First-principles data

Formula & Symmetry & Theory & Formation energy [eV per atom] \\
\hline
Mg2Pd5CdPb2 & I4/m & r2SCAN & -0.5 \\